At the r²SCAN level, Rb2RhF6 (space group P-3m1) shows a conventional cell volume of 144.6 Å³, a number of atoms in the cell of 9 and a volume per atom of 16.07 Å³.